Within r²SCAN+rVV10, SmTaB4 [Pbam] (remark: 4f moments left out) is found to have a magnetic moment per formula unit of 0.00 μB.

Ba1 Cs1 F3 [#148] was studied in DFT (r2SCAN), where its magnetic moment per formula unit equals 0.00 μB.